compound & theory & remark & static dielectric constant \\
\hline
a-TiPbOx (Ti:Pb = 92:8) & DFT (r2SCAN) & a learned potential made the glass & 34.2 \\
a-Zr0.68Ta0.22Al0.1Ox & DFT (r2SCAN) & a learned potential made the glass & 21.071 \\
amorphous indium gallium tin oxide (In0.5Ga0.38Sn0.12O1.56) & DFT (r2SCAN) & a learned potential made the glass & 14.8 \\
a-Al-Hf-O-N (cation ratio Al:Hf = 56:44, N/(N+O) = 0.3) & DFT (r2SCAN) & a learned potential made the glass & 15.842 \\
a-SiZnOx (Si:Zn = 87:13) & DFT (r2SCAN) & a learned potential made the glass & 4.398 \\
a-Si-Mg-B-O-N (cation ratio Si:Mg:B = 59:27:14, N/(N+O) = 0.54) & DFT (r2SCAN) & a learned potential made the glass & 7.730 \\
a-Zn0.5Ga0.26Ge0.24Ox & DFT (r2SCAN) & a learned potential made the glass & 11.1 \\
a-AlSiOx (Al:Si = 90:10) & DFT (r2SCAN) & a learned potential made the glass & 8.163 \\
a-Ge0.44Zr0.31Nb0.18Si0.07Ox & DFT (r2SCAN) & a learned potential made the glass & 11.995 \\
a-Si0.63B0.22Zn0.15Ox & DFT (r2SCAN) & a learned potential made the glass & 4.858 \\
a-Zr0.52Hf0.37Sc0.11Ox & DFT (r2SCAN) & a learned potential made the glass & 21.6 \\
a-TiBaOx (Ti:Ba = 77:23) & DFT (r2SCAN) & a learned potential made the glass & 23.208 \\
a-In–Sb–Te–Se (12 at.% In, 40 at.% Sb, 27 at.% Te and 21 at.% Se) & DFT (r2SCAN) & a learned potential made the glass & 38.774 \\
a-La-Hf-O-N (cation ratio La:Hf = 60:40, N/(N+O) = 0.07) & DFT (r2SCAN) & a learned potential made the glass & 23.837 \\
a-ZnGeOx (Zn:Ge = 77:23) & DFT (r2SCAN) & a learned potential made the glass & 11.9 \\